{"formula": "orthorhombic MgPb2S2Se", "sg": "Immm", "xc": "PET-OMat-S (machine-learned potential)", "remark": "without LO-TO splitting", "highest phonon wavenumber at q = 0 (without LO–TO splitting) [cm^-1]": 206}
{"formula": "monoclinic MgGa2S4 (100)", "sg": "C2/c", "case": "S-terminated, with a half layer of S, S, Ga, 2 Ga, a half layer of S and 2 S beneath, from the bulk band edges", "xc": "DFT-r2SCAN", "surface ionization potential [eV]": 6.48}